NPbSr2 in Cmcm, no. 63 by r2SCAN, from the Fermi surface → average plasma frequency 3.67 eV
ThAlH2 in Cmcm by r2SCAN+rVV10, from the Fermi surface → average plasma frequency 4.93 eV
Al3Th in P6_3/mmc, no. 194 by r2SCAN+rVV10, from the Fermi surface → average plasma frequency 4.60 eV
K2RhC2 in P-3m1 by r2SCAN+rVV10, from the Fermi surface → average plasma frequency 4.07 eV
BaBi2KO6 in Fm-3m, no. 225 by r2SCAN, from the Fermi surface → average plasma frequency 3.93 eV
Na6SnAs in P321 by r2SCAN, from the Fermi surface → average plasma frequency 2.13 eV
B4CaIr3 in P6_3/m, no. 176 by r2SCAN+rVV10, from the Fermi surface → average plasma frequency 2.61 eV
P5Pd3Sr6 in Cm, no. 8 by r2SCAN, from the Fermi surface → average plasma frequency 2.29 eV
PdHf2Se6 in C2/m by r2SCAN+rVV10, from the Fermi surface → average plasma frequency 2.29 eV
Nb2NiS5 in Cmcm, no. 63 by r2SCAN+rVV10, from the Fermi surface → average plasma frequency 0.80 eV
Ge8Rh3Ru3 in I-4, no. 82 by r2SCAN, from the Fermi surface → average plasma frequency 1.97 eV
Bi2Te3-type In2Te3 by r2SCAN, from the Fermi surface → average plasma frequency 2.79 eV
Be5Pd in F-43m, no. 216 by r2SCAN, from the Fermi surface → average plasma frequency 3.29 eV
NiPSr in P6_3/mmc, no. 194 by r2SCAN, from the Fermi surface → average plasma frequency 4.36 eV
GeNbTa6 in Pmm2, no. 25 by r2SCAN, from the Fermi surface → average plasma frequency 2.91 eV
Sr2Ga2Se in R-3m by r2SCAN+rVV10, from the Fermi surface → average plasma frequency 2.53 eV
NiBi6Br in Cm by r2SCAN, from the Fermi surface → average plasma frequency 2.14 eV
PdTe6Th2 in C2/m, no. 12 by r2SCAN+rVV10, from the Fermi surface → average plasma frequency 2.49 eV
CaFTl3 in P4/nmm, no. 129 by r2SCAN+rVV10, from the Fermi surface → average plasma frequency 4.56 eV
Re2C in P63/mmc by PBEsol, from the Fermi surface → average plasma frequency 6.22 eV
La3ZrBi2Sb3 in P63/mcm by r2SCAN+rVV10, from the Fermi surface → average plasma frequency 3.02 eV
D022 Al3V in I4/mmm, no. 139 by r2SCAN, from the Fermi surface → average plasma frequency 1.16 eV
CaGe2MnPt in P4/nmm, no. 129 by r2SCAN, from the Fermi surface → average plasma frequency 3.75 eV
N3NaNi3Sr2 in Pmmm, no. 47 by r2SCAN+rVV10, from the Fermi surface → average plasma frequency 4.79 eV